{"compound": "PbCdSnS3", "space_group": "P3m1, #156", "method": "PBEsol", "cell volume [Å³]": 137.9, "number of atoms in the cell": 6}